Simulation summary

Calculations on cubic MnSrNaH6 (F-43m) with r²SCAN shifted to the HSE06 gap yield a refractive index at long wavelengths of 1.81, an electronic permittivity of 3.28, a refractive index at 589 nm of 1.85, a Abbe number of 25, an onset of direct absorption at 1 per μm of 3.26 eV and a theoretical onset above band gap of 0.55 eV.
In experiments on RbH2PO4 (I-42d), the refractive index is 1.4767 (at 650 nm, along c). With r²SCAN shifted to the HSE06 gap, we obtain for ferroelectric rubidium dihydrogen phosphate (Fdd2) a refractive index at long wavelengths of 1.51, an electronic permittivity of 2.27, a refractive index at 589 nm of 1.52, a birefringence at long wavelengths of 0.040, a birefringence at 589 nm of 0.041 and a Abbe number of 86.
Calculations on orthorhombic DyAsTe (Pnma) with r²SCAN shifted to the HSE06 gap yield a refractive index at long wavelengths of 4.15, an electronic permittivity of 17.2, a refractive index at 589 nm of 4.40, a birefringence at long wavelengths of 0.584, a birefringence at 589 nm of 1.135 and an onset of direct absorption at 1 per μm of 0.60 eV.
Calculations on monoclinic C14H17FN2O2S (P2_1) with r²SCAN+rVV10 shifted to the HSE06 gap yield a refractive index at long wavelengths of 1.73, an electronic permittivity of 2.98, a refractive index at 589 nm of 1.76, a birefringence at long wavelengths of 0.151, a birefringence at 589 nm of 0.173 and a Abbe number of 26.
With r²SCAN+rVV10 shifted to the HSE06 gap, we obtain for LiHI (Immm) a refractive index at long wavelengths of 1.71, an electronic permittivity of 2.92, a refractive index at 589 nm of 1.74, a birefringence at long wavelengths of 0.026, a birefringence at 589 nm of 0.027 and a Abbe number of 30.
Calculations on BiSbF8 (P21/m) with r²SCAN+rVV10 shifted to the HSE06 gap yield a refractive index at long wavelengths of 1.60, an electronic permittivity of 2.56, a refractive index at 589 nm of 1.62, a birefringence at long wavelengths of 0.032, a birefringence at 589 nm of 0.033 and a Abbe number of 49.
With r²SCAN+U+rVV10 shifted to the HSE06 gap, we obtain for monoclinic ordered Rb0.5Li0.5FeBr4 (C2/m) a refractive index at long wavelengths of 1.88, an electronic permittivity of 3.52, a refractive index at 589 nm of 1.99, a birefringence at long wavelengths of 0.029, a birefringence at 589 nm of 0.043 and a Abbe number of 7.7.
Calculations on rhombohedral FeSb3P6O24 (R3) with r²SCAN+U shifted to the HSE06 gap yield a refractive index at long wavelengths of 1.67, an electronic permittivity of 2.77, a refractive index at 589 nm of 1.69, a birefringence at long wavelengths of 0.001, a birefringence at 589 nm of 0.001 and a Abbe number of 44.